Calculated properties

- Sc3GaN3As (P3m1, no. 156), at the lattice parameters of GaIn3N3As: r2SCAN bulk modulus K 92 GPa
- Al6Ag6Ca (Immm, no. 71): r2SCAN bulk modulus K 90 GPa
- Al2IrO6 (Pnnm): r2SCAN bulk modulus K 167 GPa
- Ni2ThH2 (P6/mmm, no. 191): r2SCAN bulk modulus K 141 GPa
- TaWO6 (Fm-3m): r2SCAN bulk modulus K 229 GPa
- Ag4AuGa (Amm2): r2SCAN bulk modulus K 107 GPa
- ZnGeN2 (I-42d): PET-OMat-S (machine-learned potential) bulk modulus K 158 GPa
- Zn2IrNi (P4/mmm, no. 123): r2SCAN bulk modulus K 201 GPa
- CaScTiIr2 (I-4m2): r2SCAN bulk modulus K 119 GPa
- In2Pd (Fm-3m, no. 225): r2SCAN bulk modulus K 90 GPa
- AgCrZrS4 (Imma): r2SCAN bulk modulus K 80 GPa
- Cr8O21 (P-1, no. 2): r2SCAN+U bulk modulus K 30 GPa
- GaAuLaBa (F-43m, no. 216): PET-OMat-S (machine-learned potential) bulk modulus K 43 GPa
- CaRbAs (P4/nmm, no. 129): r2SCAN+rVV10 bulk modulus K 24 GPa
- post-perovskite PtCaO3: r2SCAN+rVV10 bulk modulus K 176 GPa
- CoFe5MnGe (P2/m, no. 10), P2/m chemical order, 32% hetero-pairs: SevenNet-0 (machine-learned potential) bulk modulus K 142 GPa
- SrNiC2 (Amm2): r2SCAN bulk modulus K 108 GPa
- AlNb4C3 (P6_3/mmc, no. 194): revPBE bulk modulus K 210 GPa
- Al3Sc9N2 (P-3m1, no. 164): r2SCAN bulk modulus K 93 GPa
- Al3Ga2Sc3N8 (Cmm2, no. 35): PET-OMAD-S (machine-learned potential) bulk modulus K 169 GPa
- Ag2HPS4 (P1): PBEsol bulk modulus K 31 GPa
- Cu5Co3 (P4/mmm, no. 123): MACE-MPA-0 (machine-learned potential) bulk modulus K 149 GPa
- Cu2ZnSiSe2S2 (Pc): r2SCAN bulk modulus K 77 GPa
- N2H7Zn4P3O12 (P-1, no. 2): r2SCAN bulk modulus K 36 GPa